First-principles data

Calculations on rhombohedral Cd4La3CePd8 intermetallic (space group R-3m) with GGA-PBEsol yield a unit cell volume (hexagonal axes) of 1007 Å³, a number of atoms in the cell of 48 and a volume per atom of 20.98 Å³.
With r²SCAN, we obtain for CrNb<sub>9</sub> (space group No. 123) a unit cell volume (10 atoms) of 172.9 Å³.
Calculations on Ba4OF3 (space group R-3m) with r²SCAN yield a unit cell volume (hexagonal axes) of 531.1 Å³ and a number of atoms in the cell of 24.
Calculations on IrNiCu (space group No. 156) with SCAN yield a unit cell volume (3 atoms) of 36.18 Å³.
With AM05, we obtain for hexacelsian (barium aluminosilicate) (space group No. 147) a unit cell volume of 192.0 Å³ and a number of formula units Z of 1.
Calculations on CaYPdAg (space group No. 216) with GGA-PBEsol yield a unit cell volume (Z = 4) of 350.1 Å³.
Calculations on rhombohedral nickel carbide with rev-vdW-DF2 yield a unit cell volume (hexagonal axes, Z = 6) of 233.4 Å³.
Calculations on RbCuC<sub>2</sub> (space group No. 131) with HSE yield a unit cell volume (8 atoms) of 207.3 Å³.
Calculations on SrPdAg4 (space group P-6m2) with PET-OMat-S (machine-learned potential) yield a unit cell volume (Z = 1) of 128.8 Å³.
With r²SCAN, we obtain for Ti<sub>3</sub>CN<sub>2</sub> (space group No. 71) a unit cell volume of 116.2 Å³, a number of atoms in the cell of 12 and a volume per atom of 9.680 Å³.
Calculations on δ-Lu<sub>6</sub>UO<sub>12</sub> with GGA-PBEsol yield a unit cell volume (hexagonal axes, 57 atoms) of 750.3 Å³.
With r²SCAN, we obtain for zinc hexafluorostannate (space group No. 149) a unit cell volume (8 atoms) of 101.4 Å³ and a volume per atom of 12.67 Å³.
With r2SCAN+rVV10, we obtain for Pb<sub>4</sub>SeBr<sub>6</sub> (space group No. 8) a unit cell volume of 675.6 Å³, a number of formula units Z of 2 and a volume per atom of 30.71 Å³.
With GGA-PBEsol, we obtain for FeCoPd<sub>4</sub> (space group No. 11) a unit cell volume (Z = 2) of 162.8 Å³.
With r2SCAN+rVV10, we obtain for NaCa<sub>3</sub>Pd<sub>4</sub>N<sub>4</sub> (space group No. 123) a unit cell volume (Z = 1) of 191.6 Å³.
Calculations on Y<sub>4</sub>Ir<sub>13</sub>Si<sub>9</sub> (space group No. 59) with r²SCAN yield a unit cell volume of 815.9 Å³ and a number of formula units Z of 2.
Calculations on CoNiSi<sub>4</sub> (space group No. 141) with GGA-PBEsol yield a unit cell volume (Z = 4) of 303.4 Å³ and a volume per atom of 12.64 Å³.
Calculations on HgZnSn<sub>2</sub>Bi<sub>4</sub> (space group No. 82) with GGA-PBEsol yield a unit cell volume (16 atoms) of 574.6 Å³.
Calculations on Cr3Si-type Mo<sub>3</sub>Al with r2SCANh yield a unit cell volume of 119.8 Å³ and a number of atoms in the cell of 8.
With r2SCANh, we obtain for Sc3MoN4 (space group P2/c) a unit cell volume (16 atoms) of 174.4 Å³.
Calculations on MnFe<sub>2</sub>CuN (space group No. 123) with MACE-MPA-0 (machine-learned potential) yield a unit cell volume of 54.75 Å³ and a number of formula units Z of 1.
Calculations on LaRh<sub>2</sub>Ga<sub>3</sub> (space group No. 65) with GGA-PBE yield a unit cell volume (12 atoms) of 219.1 Å³.
With GGA-PBEsol, we obtain for ScAl3N4 (space group Pm-3m) a unit cell volume of 73.29 Å³ and a number of atoms in the cell of 8.
Calculations on MgCdSe<sub>2</sub> (space group No. 8) with r2SCAN+rVV10 yield a unit cell volume of 434.6 Å³, a number of atoms in the cell of 16 and a volume per atom of 27.17 Å³.
Calculations on Sc3PbO (space group Pm-3m) with SCAN yield a unit cell volume of 89.12 Å³ and a number of atoms in the cell of 5.
Calculations on Ag<sub>2</sub>BiNbO<sub>6</sub> (space group No. 146) with r²SCAN yield a unit cell volume (hexagonal axes, 30 atoms) of 423.3 Å³.
With HSE, we obtain for LuBeAlO<sub>4</sub> (space group No. 62) a unit cell volume (28 atoms) of 283.4 Å³.
With r²SCAN, we obtain for Er<sub>5</sub>Ga<sub>3</sub> (space group No. 193) a unit cell volume of 402.4 Å³ and a number of atoms in the cell of 16.
Calculations on Ag<sub>2</sub>Sb<sub>2</sub>SeS<sub>5</sub> (space group No. 8) with mBEEF yield a unit cell volume (20 atoms) of 464.7 Å³ and a volume per atom of 23.24 Å³.
With GGA-PBEsol, we obtain for La<sub>2</sub>GeSiO<sub>7</sub> (space group No. 8) a unit cell volume of 332.1 Å³ and a number of atoms in the cell of 22.
With SevenNet-0 (machine-learned potential), we obtain for Zn3CuSe4 (space group P-43m) a unit cell volume of 184.5 Å³ and a number of atoms in the cell of 8.
With r²SCAN, we obtain for LaRhGe3 (space group Fmm2) a unit cell volume (20 atoms) of 396.9 Å³.